Calculated properties

| Formula | Symmetry | Method | Volume of the unit cell [Å³] | Number of formula units Z | Volume per atom [Å³] |
|---|---|---|---|---|---|
| Sn7Ge6Pb2Si | No. 6 | HSE06 | 479.1 | 1 | 29.94 |